- Ag4SnTeSe2 (R-3m, rhombohedral): r2SCAN+rVV10 cell volume V (hexagonal axes) 569.0 Å³, number of atoms in the cell 24, volume per atom 23.71 Å³
- TiP-type ZrAs (P63/mmc): DFT-r2SCAN volume of the unit cell 163.9 Å³, number of formula units Z 4
- ScPbPCl2 (P-6m2): r2SCAN+rVV10 cell volume 174.4 Å³, number of atoms in the cell 5
- LaRh2Ga3 (P6/mmm): DFT-PBE unit cell volume (6 atoms) 109.7 Å³, volume per atom 18.29 Å³